DFT results

DFT-r2SCAN predicts that Cs2 F6 Nb1 in Cmcm, #63 has a hole mass (along a) of 9.9 m_e.
DFT-r2SCAN gives hcp cobalt in P63/mmc, #194 (for T = 600 K) a cubic forces at classical thermal displacements percent of harmonic of 24, a four phonon percent of heat carrying phonons scattering of 39 and a tunnelling percent of conductivity of 2.
DFT-r2SCAN predicts that Np1 O8 Rb3 Ti2 in P-3m1, #164 has a sizes of spin moments (with spin-orbit coupling, Np) of 1.65 μB and a net spin moment (with spin-orbit coupling) of 1.82 μB per formula unit.
DFT-r2SCAN predicts that La4Ga3Ge in Pmm2 has an elastic constant (C44) of 26.9 GPa, an elastic constant (C55) of 21.2 GPa and an elastic constant (C66) of 50.4 GPa.
DFT-r2SCAN gives Ba4 O6 Ru1 in R-3c, #167 a volume of 17.4 Å³/atom.
r2SCAN with HSE06 band edges predicts that a vacant zinc site in Be1 Se4 Zn3 in I-42m, #121 (Wyck. 2a, frac. coords. 0 0 0, most defect-favoring growth limit) has a formation energy with Fermi level at valence band top (charge +2) of 1.54 eV, a formation energy with Fermi level at valence band top (charge -1) of 2.45 eV and a formation energy with Fermi level at valence band top (charge -2) of 3.55 eV.
DFT-r2SCAN predicts that Ag1 Cu3 in R-3m, #166 has an absorption of a small sphere in water (400 to 700 nm) of 31 μm²/μm³ and an absorption of a small sphere in water (700 to 1350 nm) of 1.1 μm²/μm³.
r2SCAN+U predicts that the (10-14) facet of F6 Ga1 Mo1 in R-3, #148 (top layer F, then F and GaMoF2) has a theoretical gap at face of 3.13 eV.
r2SCAN + spin-orbit coupling gives SrCaSn2Te4 in P2/m a undoped Seebeck coefficient (900 K) of -33 μV/K.
DFT-r2SCAN gives Ga2 In1 Pd1 in Cmcm, #63 a plasma frequency of 5.91 eV, a rms Fermi velocity of 10.0 ×10⁵ m/s, a resistivity times mean free path of 14.6 ×10⁻¹⁶ Ω m², a lowest plasma frequency of 5.54 eV, a highest plasma frequency of 6.51 eV and a resistivity times mean free path along best axis of 12.1 ×10⁻¹⁶ Ω m².
DFT-r2SCAN predicts that Ag3 Al1 Y4 in P4/mmm, #123 has a root mean square Fermi speed of 0.44 ×10⁶ m/s, a coupling weighted logarithmic mean phonon energy of 9.3 meV, a coupling weighted root mean square phonon energy of 13 meV, a lambda times mean square phonon energy of 78 meV², a phonon energy below which half of lambda lies of 8.6 meV and a highest phonon energy of 32 meV.
DFT-r2SCAN gives Hf5CuPb3 in P63/mcm a resistivity times mean free path along worst axis of 39.3 ×10⁻¹⁶ Ω m².